Calculated properties

Crystal	Symmetry	Method	Result
Ag2PdSn	P3m1	r2SCAN	cell volume 74.47 Å³; number of atoms in the cell 4
Ga2Te3	Imm2	vdW-DF-C09	cell volume 308.9 Å³; number of formula units Z 2; volume per atom 30.89 Å³
Zr3CSb	Cmcm	r2SCAN	cell volume 376.0 Å³; number of atoms in the cell 20; volume per atom 18.80 Å³
ScSbS3	P2_1/m	rev-vdW-DF2	cell volume (10 atoms) 231.3 Å³
Zn31SnTe32	P-43m	r2SCAN+rVV10	cell volume 1828 Å³; number of formula units Z 1
YHg	Fm-3m	WC	cell volume 223.0 Å³; number of formula units Z 4
CaYPd2	P4/mmm	r2SCAN	cell volume (4 atoms) 85.24 Å³; volume per atom 21.31 Å³
ScSnTe	P4/nmm	PBEsol	cell volume 145.2 Å³; number of atoms in the cell 6; volume per atom 24.20 Å³